Computed values

| Formula | Space group | Functional | Luminous transmittance T_lum for a 10 nm thin film [%] | Width of the energy range where the principal components of Re ε differ in sign [eV] | Interband ε2 averaged over 800–2500 nm |
|---|---|---|---|---|---|
| LaY4S5 | Immm | r2SCAN | 76 | 0.00 | 3.5 |
| Y4ScSe5 | I4/mmm | r2SCAN | 76 | 0.00 | 7.2 |
| rhombohedral Ca-Cu-Ga compound CaCu2Ga | R-3m, no. 166 | r2SCAN | 56 | 0.24 | 14 |
| tetragonal europium platinum hydride (EuPt2H6) | P4/mmm, no. 123 | r2SCAN | 57 | 0.00 | 38 |